Simulation summary

compound & symmetry & theory & result \\
\hline
triclinic Ti₂FeMnO₆ & P1, triclinic & r2SCAN+U & rms displacement along one axis at 0 K (Mn) 0.043 Å; rms displacement along one axis at 0 K (Fe) 0.042 Å; rms displacement along one axis at 0 K (Ti) 0.039 Å; rms displacement along one axis at 0 K (O) 0.054 Å \\
monoclinic Ta₂MnSe₄ & C2/m, monoclinic & r2SCAN & rms displacement along one axis at 0 K (Mn) 0.052 Å; rms displacement along one axis at 0 K (Ta) 0.030 Å; rms displacement along one axis at 0 K (Se) 0.038 Å \\
monoclinic Rh₂Te₂IBr & Cm, monoclinic & r2SCAN+rVV10 & rms displacement along one axis at 0 K (Rh) 0.036 Å; rms displacement along one axis at 0 K (Te) 0.036 Å; rms displacement along one axis at 0 K (I) 0.039 Å; rms displacement along one axis at 0 K (Br) 0.046 Å \\
rhombohedral CrScS₃ & R3̄, rhombohedral & r2SCAN & rms displacement along one axis at 0 K (Sc) 0.046 Å; rms displacement along one axis at 0 K (Cr) 0.041 Å; rms displacement along one axis at 0 K (S) 0.050 Å \\
orthorhombic ZnCaSrSbP & Cmc2₁, orthorhombic & r2SCAN+rVV10 & rms displacement along one axis at 0 K (Sr) 0.044 Å; rms displacement along one axis at 0 K (Ca) 0.057 Å; rms displacement along one axis at 0 K (Zn) 0.050 Å; rms displacement along one axis at 0 K (Sb) 0.040 Å; rms displacement along one axis at 0 K (P) 0.053 Å \\
Hg3BeS4 & I-42m & r2SCAN & rms displacement along one axis at 0 K (Hg) 0.046 Å; rms displacement along one axis at 0 K (Be) 0.070 Å; rms displacement along one axis at 0 K (S) 0.052 Å \\
orthorhombic Ir₂Si & Pnma, orthorhombic & r2SCAN & rms displacement along one axis at 0 K (Ir) 0.027 Å; rms displacement along one axis at 0 K (Si) 0.045 Å \\
tetragonal SnMgCu₂Te₄ & I4̄, tetragonal & r2SCAN+rVV10 & rms displacement along one axis at 0 K (Cu) 0.053 Å; rms displacement along one axis at 0 K (Mg) 0.062 Å; rms displacement along one axis at 0 K (Sn) 0.041 Å; rms displacement along one axis at 0 K (Te) 0.041 Å \\